DFT results

| Crystal | Symmetry | Method | Remark | Highest-frequency Γ mode without LO–TO splitting [cm⁻¹] |
|---|---|---|---|---|
| Sn₄S₅ | No. 87 | r²SCAN | without LO-TO splitting | 206 |